DFT results

According to r2SCAN, CuGaLa2 [Pmmn] has a cell volume of 198.8 Å³ and a number of formula units Z of 2.

According to PBEsol, CdMg2O4Zn [P4/mmm] has a cell volume V of 85.30 Å³, a number of formula units Z of 1 and a volume per atom of 10.66 Å³.

At the r2SCAN level, Au5Pd2Zn [P4mm] shows a volume of the conventional unit cell (8 atoms) of 131.3 Å³.

According to r2SCAN, As3La2NaPt3 [R-3c] has a unit cell volume (hexagonal axes) of 1203 Å³, a number of formula units Z of 6 and a volume per atom of 22.27 Å³.

At the r2SCAN level, Hf2B [C2/m] shows a volume of the unit cell of 194.2 Å³ and a number of atoms in the cell of 12.

According to optB88-vdW, BaZnF4 [Cmc21] has a unit cell volume of 360.2 Å³ and a number of formula units Z of 4.

According to r2SCAN+rVV10, Br6KPrSr [P-31c] has a volume of the unit cell of 689.6 Å³ and a number of formula units Z of 2.

At the SevenNet-0 (machine-learned potential) level, O8SnTi3 [P-4] shows a conventional cell volume of 295.6 Å³, a number of formula units Z of 1 and a volume per atom of 24.63 Å³.

According to r2SCAN+rVV10, C22H12Te4 [P-1] has a unit cell volume of 965.4 Å³ and a number of formula units Z of 2.

According to MACE-MPA-0 (machine-learned potential), Mo3Ta [P2/m] has a volume of the conventional unit cell (Z = 1) of 65.24 Å³.

At the LDA level, SrCa2PbTeSe3 [Pm] shows a cell volume (Z = 1) of 222.9 Å³.

According to PBEsol, Cd3Se2Sn2Te3 [C2/m] has a cell volume V of 533.4 Å³, a number of formula units Z of 2 and a volume per atom of 26.67 Å³.